First-principles data

## rock-salt SnAs
DFT-PBE results
unit cell volume: 195.5 Å³
number of formula units Z: 4

## Cu2CaO4 (space group #88)
DFT-r2SCAN results
unit cell volume (28 atoms): 305.7 Å³
volume per atom: 10.92 Å³

## NbWSSe3 (space group P3m1)
HSE06+D3(BJ) results
unit cell volume: 114.3 Å³
number of atoms in the cell: 6

## Mg23Sr6 (space group #225)
DFT-r2SCAN results
unit cell volume (116 atoms): 3304 Å³

## AlGa3TlP5 (space group #160)
DFT-PBEsol results
unit cell volume (hexagonal axes): 643.1 Å³
number of atoms in the cell: 30

## perfluoronaphthalene (C10F8)
rVV10 results
unit cell volume (Z = 2): 431.6 Å³

## VHf4S6Se4 (space group #156)
rVV10 results
unit cell volume (15 atoms): 345.6 Å³

## PbAl4 (space group #164)
MACE-MPA-0 (machine-learned potential) results
unit cell volume: 102.8 Å³
number of formula units Z: 1

## Sn4PbSe5 (space group #139)
PET-OMAD-S (machine-learned potential) results
unit cell volume (Z = 2): 534.4 Å³

## TiCu3Zn (space group Cmcm)
DFT-r2SCAN results
unit cell volume: 255.2 Å³
number of atoms in the cell: 20

## TaNb3Mo3Pt (space group Pmmm)
DFT-PBEsol results
unit cell volume: 130.5 Å³
number of formula units Z: 1
volume per atom: 16.32 Å³

## YKF4 (space group #166)
DFT-PBEsol results
unit cell volume (hexagonal axes): 282.4 Å³
number of formula units Z: 3

## VO2H (space group #87)
DFT-r2SCAN results
unit cell volume: 330.6 Å³
number of formula units Z: 8
volume per atom: 10.33 Å³

## TaMn3Li4S8 (space group #166)
DFT-r2SCAN results
unit cell volume (hexagonal axes, Z = 3): 813.6 Å³

## Fr2Rb6Te3Se (space group Fmm2)
MS0 results
unit cell volume: 2539 Å³
number of atoms in the cell: 48

## BiInRh (space group #216)
r²SCAN+SOC results
unit cell volume (Z = 4): 274.0 Å³
volume per atom: 22.83 Å³

## Na5Cl4I (space group #123)
DFT-PBE results
unit cell volume: 263.9 Å³
number of formula units Z: 1
volume per atom: 26.39 Å³

## Cu4WNb3Ti4 (space group #107)
DFT-r2SCAN results
unit cell volume: 365.0 Å³
number of formula units Z: 2
volume per atom: 15.21 Å³

## InScO3 (space group #194)
DFT-r2SCAN results
unit cell volume (10 atoms): 129.0 Å³

## Al3Ga4NAs6 (space group #160)
GFN1-xTB (tight binding) results
unit cell volume (hexagonal axes, 42 atoms): 898.7 Å³

## Tl2YLu (space group #225)
DFT-r2SCAN results
unit cell volume (Z = 4): 420.5 Å³

## Mo6Ti7 (space group #166)
DFT-PBEsol results
unit cell volume (hexagonal axes): 634.4 Å³
number of atoms in the cell: 39

## Sr3Cu2Zn2Sb4 (space group P-3m1)
DFT-r2SCAN results
unit cell volume: 292.6 Å³
number of atoms in the cell: 11

## L12 Mn3Sb
DFT-r2SCAN results
unit cell volume (4 atoms): 65.04 Å³
volume per atom: 16.26 Å³

## AgNiCa2 (space group #63)
DFT-r2SCAN results
unit cell volume (Z = 4): 390.6 Å³
volume per atom: 24.41 Å³

## α-ZrSi (space group #62)
DFT-r2SCAN results
unit cell volume (Z = 4): 141.3 Å³
volume per atom: 17.66 Å³

## Au2GeS3 (space group #36)
DFT-r2SCAN results
unit cell volume: 673.4 Å³
number of formula units Z: 4

## K2ClBr (space group #166)
DFT-PBEsol results
unit cell volume (hexagonal axes): 393.5 Å³
number of formula units Z: 3

## Mn7CaO12 (space group #204)
DFT-r2SCAN results
unit cell volume: 398.4 Å³
number of formula units Z: 2

## MoCdTeO6 (space group #113)
BLYP results
unit cell volume (18 atoms): 289.8 Å³

## CaIn2P2 (space group P63/mmc)
HSE06+D3 results
unit cell volume (10 atoms): 236.0 Å³

## C4H5EuN2O7S (space group #14)
r²SCAN+rVV10 results
unit cell volume (80 atoms): 836.8 Å³
volume per atom: 10.46 Å³